Computed values

| Formula | Space group | Functional | Result |
|---|---|---|---|
| NaFeSe$_{2}$ | P3m1 | r2SCAN meta-GGA | unit-cell volume (Z = 1) 96.88 Å³ |
| Co$_{2}$NiSn$_{6}$ | Immm | r2SCAN meta-GGA | cell volume (18 atoms) 350.8 Å³ |
| magnesia | F-43m | DFT (PBEsol) | volume of the unit cell (8 atoms) 95.79 Å³ |
| Ti$_{3}$Nb$_{3}$Pt$_{2}$ | Pmm2 | DFT (PBEsol) | unit cell volume (Z = 1) 129.6 Å³ |
| Ga$_{4}$Fe$_{4}$N | I4/mmm | MACE-MPA-0 (machine-learned potential) | conventional cell volume 222.3 Å³; number of atoms in the cell 18 |
| SrCaMnSb2 | Cc | HSE06 hybrid DFT | unit cell volume 623.4 Å³; number of atoms in the cell 20; volume per atom 31.17 Å³ |
| CoSbTe | Pmn2$_{1}$ | r2SCAN meta-GGA | cell volume V 125.5 Å³; number of formula units Z 2 |
| fcc aluminum | - | DFT (PBEsol) | conventional cell volume (4 atoms) 64.74 Å³ |
| Zr$_{3}$W$_{3}$Ir$_{2}$ | Pmm2 | r2SCAN meta-GGA | cell volume V 138.6 Å³; number of atoms in the cell 8 |
| Ba3YSb2O9 | P-3m1 | r2SCAN meta-GGA | unit cell volume (15 atoms) 226.6 Å³ |
| La3NbS5 | R-3 | r2SCAN+rVV10 | volume of the conventional unit cell (hexagonal axes, Z = 18) 4183 Å³ |
| Ge7SiC8 | R3m | r2SCAN+rVV10 | cell volume V (hexagonal axes, 48 atoms) 590.4 Å³ |
| CoPd | P-6m2 | MACE-MPA-0 (machine-learned potential) | cell volume V 26.89 Å³; number of formula units Z 1 |
| LiPd2AgH2 | Cmmm | r2SCAN meta-GGA | volume of the unit cell 132.0 Å³; number of formula units Z 2 |
| nickel antimonide | Cmcm | PET-OMat-S (machine-learned potential) | cell volume 139.9 Å³; number of formula units Z 4 |
| Mg$_{5}$Pt$_{6}$Al | Immm | r2SCAN meta-GGA | volume of the unit cell 365.0 Å³; number of formula units Z 2; volume per atom 15.21 Å³ |